DFT results

Fe2MoO6 (C222, No. 21) was studied in r2SCAN+U, where its ρ_calc equals 4.86 g/cc and its energy above the convex hull of competing phases equals 105 meV atom⁻¹.
LaNiSi (P6_3/mmc, No. 194) was studied in DFT-r2SCAN, where its Si 3p electron count per atom (filled states) equals 3.1 and its occupied Si 3p band center relative to the Fermi level equals -2.36 eV.
Within PET-OMAD-S (machine-learned potential), Ba2RhPd (R3m, No. 160) (uniaxial strain ∥ [1-100]: +1.5%) is found to have a wavenumber of the lowest-lying optical phonon at the Brillouin zone centre (negative if imaginary) of 46.42 cm⁻¹.
Within BEEF-vdW, the RuPdGa2(110) surface (Fm-3m, No. 225) (4.3 Å thick) is found to have a D(E) averaged from about 0.2 eV below to about 0.2 eV above E_F of 0.556 states/eV per atom.
K2NaCu2Cl6 (C2/m) was studied in r2SCAN+U+rVV10, where its magnetic moment equals 0.09 μB/atom.
Zn2GaAl2 (C2/m, No. 12) was studied in DFT-r2SCAN, where its bare intraband plasma frequency ħω_p equals 9.98 eV, its smallest principal Drude plasma energy ħω_p equals 8.74 eV, its lowest plasmon frequency equals 14.07 eV, its plasmonic FOM (−Re ε/Im ε) at 633 nm equals 1.8, its total solar absorptance of an opaque surface equals 11 % and its luminous transmittance of a 10 nm thick film equals 10 %.
orthorhombic LaScO3 was studied in DFT-PBEsol, where its heat of formation equals -3.61 eV per atom.
Within DFT-HSE06, AgBi2S3F (P21/m) is found to have a computed minimum vertical gap between the valence and conduction bands of 2.01 eV, a computed SOC-corrected band gap of 1.26 eV and a computed minimum direct band gap with spin-orbit coupling of 1.42 eV.
Within DFT-r2SCAN, La8Cu3O16 (P1, No. 1) is found to have a volume per atom of 13.6 Å³ per atom.
A15 V3Co was studied in DFT-r2SCAN, where its interband contribution to ε_2 at 0.5 eV equals 99, its interband contribution to ε_2 at 0.75 eV equals 80, its interband contribution to ε_2 at 1 eV equals 64, its interband contribution to ε_2 at 1.25 eV equals 63, its interband contribution to ε_2 at 1.5 eV equals 63 and its interband contribution to ε_2 at 2 eV equals 43.
Within DFT-HSE06, Cu2HgGeS2Te2 (Fmm2, No. 42) (remark: doubtful) is found to have a computed bandgap energy of 0.58 eV.
Cu2ZrTeSe2 (C2/m, No. 12) was studied in r2SCAN + SOC (remark: The undoped crystal's own electrons and holes change the coefficient by 10 μV/K or more up to 10¹⁸ per cm³ at 300 K, up to 10¹⁹ at 600 K and up to 10²⁰ at 900 K, and the second set's often at heavier doping and lower temperature too. Those values hang on the gap, and on giving electrons and holes the same relaxation time. r2SCAN usually makes a gap too narrow. HSE06 gives these bands a gap of 0.57 eV), where its Seebeck coefficient S of the undoped material at 300 K along the principal axis of lowest conductivity equals -248 uV/K, its Seebeck coefficient S of the undoped material at 600 K along the principal axis of lowest conductivity equals -202 uV/K and its Seebeck coefficient S of the undoped material at 900 K along the principal axis of lowest conductivity equals -166 uV/K.
pyrochlore Bi2Sn2O7 (Fd-3m) was studied in DFT-HSE06, where its computed bandgap energy equals 3.83 eV. In the lab, Bi2Sn2O7 (phase not stated) shows an optical gap of 2.79 eV (powder, direct-transition Tauc plot, UV-vis diffuse reflectance).
K2MgPd3F12 (C2/m, No. 12) was studied in DFT-r2SCAN, where its magnitude of the Mg quadrupole coupling constant equals 4.63 MHz and its highest nuclear quadrupole resonance frequency of magnesium equals 1.37 MHz.
Within DFT-r2SCAN, Sc3O2F5 (Pnma) (at 600 K) is found to have a third-order anharmonic force in classically sampled thermal configurations as a percent of the harmonic force of 19, a four-phonon percentage of the total scattering rate of heat-carrying phonons of 13 and a percentage of lattice thermal conductivity from wave-like tunnelling of 44.
Within DFT-r2SCAN, ScMg2Pd9 (P4/mmm) is found to have an elastic constant C11 of 174 GPa, an elastic constant C12 of 134 GPa, an elastic constant C13 of 133 GPa, an elastic constant C33 of 175 GPa, an elastic constant C44 of 74.3 GPa and an elastic constant C66 of 73.1 GPa.
Within r2SCAN + SOC, CaAu2GeSe4 (I222) (remark: The undoped crystal's own electrons and holes change the coefficient by 10 μV/K or more up to 10¹⁸ per cm³ at 900 K, and the second set's often at heavier doping and lower temperature too. Those values hang on the gap, and on giving electrons and holes the same relaxation time. r2SCAN usually makes a gap too narrow. HSE06 gives these bands a gap of 1.52 eV) is found to have an undoped a-axis Seebeck coefficient at 600 K of -655 uV/K, an undoped a-axis Seebeck coefficient at 900 K of -436 uV/K, a b-axis Seebeck coefficient α_b (undoped, T = 600 K) of -82 uV/K, a b-axis Seebeck coefficient α_b (undoped, T = 900 K) of -40 uV/K, an undoped c-axis Seebeck coefficient at 600 K of 118 uV/K and an undoped c-axis Seebeck coefficient at 900 K of 108 uV/K.
the Nd5Ga3(101) surface (I4/mcm, No. 140) (Nd-terminated, with Ga beneath) was studied in DFT-r2SCAN, where its WF equals 2.91 eV.
HfWZr2C4 (Pmmm, No. 47) was studied in optB88-vdW (remark: doubtful: it includes the strain energy of another functional's geometry), where its heat of formation equals -0.76 eV per atom.
Hf4NbC4 (I4/m, No. 87) was studied in DFT-r2SCAN, where its computed bandgap energy equals 0.00 eV.
Within DD-RSH-CAM, ordered Sc0.5Al0.25Ga0.25N (C2/m, No. 12) is found to have a computed bandgap energy of 2.67 eV.
Gd3LuGe4O14 (R-3m) was studied in DFT-r2SCAN, where its min. optical phonon freq. (Γ point) equals 42 cm⁻¹.
Ti4Ta2NbMo2 (P-1, No. 2) was studied in DFT-r2SCAN, where its Drude plasma frequency equals 3.93 eV, its root mean square (RMS) electron velocity on the Fermi surface equals 2.95 ×10⁵ m/s, its ρλ equals 10.3 ×10⁻¹⁶ Ω m², its ω_p,min equals 3.55 eV, its maximum plasma frequency equals 4.54 eV and its ρλ along the most favorable axis equals 7.92 ×10⁻¹⁶ Ω m².
Within DFT-r2SCAN, Pd2SnSb (Pmma) is found to have a DOS at E_F of 0.37 per eV per atom.
Within r2SCAN+rVV10, Li2YInBr6 (R3, No. 146) is found to have a volume per atom of 28.6 Å³ per atom.
NaNbS6 (Cc, No. 9) was studied in DFT-r2SCAN, where its largest ω_LO among the polar modes equals 524 cm⁻¹.
K3Ca2SbO6 (C2/m, No. 12) was studied in r2SCAN0, where its ε_∞ equals 2.91, its min. optical phonon freq. (Γ point) equals 84 cm⁻¹ and its highest Γ-point phonon frequency including LO–TO splitting equals 617 cm⁻¹.
Sc3RhSi3 (C2/m, No. 12) was studied in DFT-r2SCAN, where its L* value equals 72, its redness (a*) equals 1, its colour coordinate b* equals -2 and its chroma in the CIE L*a*b* colour space equals 2.
Within r2SCAN with HSE06 band edges, Bi vacancy in rhombohedral BiAlO3 (R3c) is found to have a N_unpaired (q = -2) of 1 and a N_unpaired (q = -3) of 0.00.
ordered Sr0.5Ca0.5AuSb (P-3m1, No. 164) was studied in r2SCAN+rVV10 (remark: metallic, and in good metals electrons carry most of the heat), where its Pugh's ratio B/G equals 1.87, its longitudinal sound velocity equals 3.55 km/s, its transverse sound velocity equals 1.98 km/s, its Debye-averaged speed of sound equals 2.21 km/s, its Debye characteristic temperature equals 221 K and its κ_L,min equals 0.47 W/mK.
Within r2SCAN+rVV10, NbTe2 (P6_3/mmc, No. 194) is found to have an average interband contribution to Im(ε) in the 800–2500 nm range of 7.8.
Within DFT-r2SCAN, Ba4SrAu2O8 (I4/mmm, No. 139) is found to have a strongest infrared line wavenumber of 475 cm⁻¹, an I_IR of the strongest band of 3267 km/mol, a total infrared intensity of 7980 km/mol and a largest ω_LO among the polar modes of 563 cm⁻¹.